Simulation summary

We ran r2SCAN+rVV10 on Bi$_{2}$Se (P$\bar{3}$m1, trigonal) and found that its cell volume is 285.5 Å³ and its number of formula units Z is 3.
When ZrHf$_{2}$K$_{3}$Te$_{6}$ (Cm, monoclinic) is calculated with MACE-MPA-0 (machine-learned potential), the conventional cell volume (Z = 2) is 769.7 Å³ and the volume per atom is 32.07 Å³.
When VNbHf$_{2}$O$_{8}$F$_{2}$ (Cm, monoclinic) is calculated with PBEsol, the volume of the unit cell is 464.8 Å³ and the number of atoms in the cell is 28.
We ran r2SCAN+SOC on TiTa2Nb3 (P4/mmm) and found that its unit cell volume is 107.1 Å³, its number of atoms in the cell is 6 and its volume per atom is 17.85 Å³.